Computed values

## Rh2TaAl (space group P4/mmm)
r2SCAN results
unit-cell volume: 57.60 Å³
number of formula units Z: 1
volume per atom: 14.40 Å³

## h-BN-type magnesium oxide
r²SCAN+rVV10 results
unit-cell volume (4 atoms): 43.52 Å³

## Ca1 O6 Zn5 (space group P3m1)
MACE-MPA-0 (machine-learned potential) results
unit-cell volume: 159.5 Å³
number of atoms in the cell: 12

## Bi1 In1 Pt2 (space group Pmn21)
rev-vdW-DF2 results
unit-cell volume: 168.4 Å³
number of atoms in the cell: 8

## Bi2 O5 Te1 (space group Aem2)
HSE06 results
unit-cell volume: 1089 Å³
number of formula units Z: 8
volume per atom: 17.02 Å³

## Sn2GeSi5 (space group Pm)
GFN1-xTB (tight binding) results
unit-cell volume: 195.7 Å³
number of formula units Z: 1

## C20H20AsF6O4S8 (space group P-1)
r²SCAN+rVV10 results
unit-cell volume: 646.6 Å³
number of formula units Z: 1

## Al1 Co1 N1 O1 (space group Pmc21)
HSE06 results
remark: not the ground state
unit-cell volume: 88.24 Å³
number of atoms in the cell: 8

## Mo1 S1 Se3 V1 (space group P3m1)
PBE+D3(BJ) results
unit-cell volume (Z = 1): 112.9 Å³

## Br1 Lu3 O4 (space group Cmcm)
r2SCAN results
unit-cell volume: 518.4 Å³
number of formula units Z: 4

## LiCaV3MoO12 (space group C2/m)
r²SCAN+rVV10 results
unit-cell volume: 864.7 Å³
number of atoms in the cell: 72
volume per atom: 12.01 Å³

## Hf3 S1 Se2 Te3 (space group P1)
r²SCAN+D3(BJ) results
unit-cell volume (9 atoms): 252.7 Å³

## Ba2CoMoO6 (space group I4/mmm)
r2SCAN results
unit-cell volume: 264.0 Å³
number of formula units Z: 2
volume per atom: 13.20 Å³

## F4 Li1 Na3 (space group Pm-3m)
r²SCAN+D4 results
unit-cell volume: 89.94 Å³
number of formula units Z: 1
volume per atom: 11.24 Å³

## Hg1 Sn1 Te4 Zn2 (space group I-4)
r²SCAN+rVV10+SOC results
unit-cell volume (16 atoms): 534.3 Å³

## Ba1 Ca1 Pt4 U2 (space group P2/c)
r2SCAN results
unit-cell volume: 394.7 Å³
number of atoms in the cell: 16
volume per atom: 24.67 Å³